r²SCAN+U gives FeMg₃₀SrO₃₂ (No. 123) a G of 123 GPa, an elastic modulus of 295 GPa, a Poisson ratio (ν) of 0.20, a calculated density of 3.74 g/cm^3, a bulk modulus B of 162 GPa and a universal anisotropy factor AU of 0.13.

r²SCAN gives Pd2Pt5P2 (P-1) a density of states at the Fermi level of 0.48 per eV per atom.